Simulation summary

Calculations on AgScF4 [P2_1/c] with r2SCAN shifted to the HSE06 gap yield a refractive index at 589 nm (at 16° from c) of 1.57, a refractive index at 589 nm (along b) of 1.58 and a refractive index at 589 nm (at 26° from a) of 1.63. With r2SCAN meta-GGA, we obtain for CaBiO3 [P2_1/c] a mean Bader basin volume (Ca) of 12.2 Å³, a mean Bader basin volume (Bi) of 15.0 Å³ and a mean Bader basin volume (O) of 14.9 Å³.